At the r²SCAN+rVV10 level, Hf3Ir (space group I-42m) shows a volume of the unit cell (32 atoms) of 635.5 Å³ and a volume per atom of 19.86 Å³. According to AM05, rock salt indium nitride (space group Fm-3m) has a unit cell volume of 102.9 Å³ and a number of atoms in the cell of 8. According to N12, Pd1 Zn1 Zr2 (space group P4/mmm) has a cell volume V (4 atoms) of 72.80 Å³ and a volume per atom of 18.20 Å³. At the DFT-PBEsol level, Cd3 Se4 Zn1 (space group Cmmm) shows a conventional cell volume of 346.9 Å³ and a number of formula units Z of 2. According to DFT-PBEsol, PtCu (space group P4/mmm) has a unit-cell volume of 26.53 Å³ and a number of formula units Z of 1. At the DFT (r2SCAN) level, Au1 O1 Te1 Y1 (space group P4/nmm) shows a unit cell volume of 162.6 Å³ and a number of formula units Z of 2. At the PET-OMat-S (machine-learned potential) level, V11Ni (space group Immm) shows a unit cell volume of 316.5 Å³ and a number of atoms in the cell of 24. According to DFT-PBE, Hf1 La2 O5 (space group C2/c) has a unit cell volume (Z = 4) of 494.7 Å³. According to DFT-PBE, Ni (space group Im-3m) has a conventional cell volume (2 atoms) of 21.96 Å³. According to MACE-MPA-0 (machine-learned potential), Bi2 Ca1 Nb1 O8 (space group Cmmm) has a cell volume of 345.1 Å³ and a number of atoms in the cell of 24. At the r²SCAN+rVV10 level, Br2 Ge1 I1 Tl1 (space group Cm) shows a unit cell volume (Z = 2) of 360.1 Å³. According to DFT-PBEsol, double perovskite barium nickel tungstate has a unit cell volume of 513.8 Å³ and a number of atoms in the cell of 40. At the DFT-PBE level, Ag1 Li1 O3 Si1 (space group Pmm2) shows a volume of the conventional unit cell (Z = 2) of 156.7 Å³. According to DFT (r2SCAN), Au1 Cu1 La1 Pt1 (space group Cmc21) has a cell volume V (16 atoms) of 322.3 Å³ and a volume per atom of 20.14 Å³. At the TM level, lead(IV) sulfide (PbS2) (space group Fm-3m) shows a volume of the conventional unit cell of 298.1 Å³ and a number of atoms in the cell of 12. At the DFT (r2SCAN) level, K2 Np2 O7 Sr1 (space group I4/mmm) shows a volume of the conventional unit cell of 406.6 Å³ and a number of formula units Z of 2. At the hybrid DFT (HSE06) level, In2 S1 Si1 (space group R-3m) shows a cell volume (hexagonal axes) of 261.1 Å³ and a number of atoms in the cell of 12. At the optPBE-vdW level, Hf1 Mo1 Si1 (space group P-62m) shows a volume of the conventional unit cell (9 atoms) of 150.7 Å³. At the DFT-PBEsol level, tin carbide (SnC) (space group P63mc) shows a conventional cell volume of 127.4 Å³, a number of formula units Z of 4 and a volume per atom of 15.92 Å³. At the PET-MAD-S 1.6 (machine-learned potential) level, As5 Ga1 In4 (space group Cm) shows a conventional cell volume of 546.5 Å³ and a number of atoms in the cell of 20. According to BEEF-vdW, Ag1 Cl12 Nb1 Ta1 (space group P1) has a unit cell volume of 431.6 Å³ and a number of formula units Z of 1. According to DFT-PBEsol, Li2 Lu2 S1 Te3 (space group C2) has a volume of the unit cell of 502.9 Å³ and a number of formula units Z of 2. At the PW91 level, hafnium germanate (HfGeO4) (space group P-4m2) shows a unit-cell volume (6 atoms) of 65.73 Å³. According to PBEsol+D3(BJ), In1 Sb1 Sn1 (space group P3m1) has a cell volume V of 80.00 Å³ and a number of formula units Z of 1.